Simulation summary

According to HSE12s, Al5BN3As3 in P3m1 has a density of states N(E) averaged over approximately E_F ± 0.4 eV of 0.058 states/eV per atom.